DFT results

Q: What does DFT (r2SCAN) give for Ru(TeO3)2 [P21/c, #14]?
A: The m_e* (20° from a*) is 12 m_e, the conduction-band effective mass along the [10−1] axis is 17 m_e and the electron mass parallel to the b-axis is 21 m_e.

Q: What does r2SCAN+rVV10 give for C10H16Br4Se [C2/c, #15]?
A: The m_e* (10° from a*) is 16 m_e and the effective mass of electrons at an angle of 10° to the crystallographic c axis is 45 m_e.

Task: estimate the r2SCAN+rVV10 result for the cesium potassium molybdenum sulfide Cs3KMo2S8 [P-3m1, #164].
Answer: effective mass of electrons in the (001) plane 1.7 m_e and effective electron mass in the c direction 3.1 m_e

Q: What does DFT (r2SCAN) give for the strontium niobium oxide Sr4Nb2O9 [P1, #1]?
A: The effective electron mass at 7° to the b* axis is 1.4 m_e, the conduction-band effective mass at 4° from the a axis is 2.9 m_e and the effective mass of electrons at an angle of 4° to the normal of the ab plane is 7.1 m_e.

Task: estimate the DFT (r2SCAN) result for Cs2Ca(SeO3)2 [R-3m, #166].
Answer: effective mass of electrons in the (001) plane 1.8 m_e and effective electron mass in the c direction 5.3 m_e

Task: estimate the r2SCAN+rVV10 result for CsAuI2Br2 [P21/c, #14].
Answer: electron effective mass at 15° from [101] 1.6 m_e, electron effective mass at 6° from [10−1] 2.8 m_e and electron mass parallel to the b-axis 6.3 m_e

Task: estimate the r2SCAN+rVV10 result for the lithium plutonium iodide LiPuI4 [P2/m, #10].
Answer: electron mass parallel to the b-axis 44 m_e